Computed values

* Ge3Si3N8 (R3), -3.6% axial strain along [0001] at fixed cross-section: DFT (PBEsol) computed lowest direct bandgap 3.283 eV